DFT results

Ba2FeAs2O6 (C2/m) by r2SCAN+U -> bulk elastic modulus 40 GPa